DFT results

r²SCAN+rVV10 with HSE06 band edges gives the V(Pt) defect in PtRbCsH₂ [R3m, rhombohedral] a ZPL position for electron capture by a center of charge +1 of 1.87 eV and a structural relaxation energy after a defect of charge +1 captures an electron of 1.26 eV.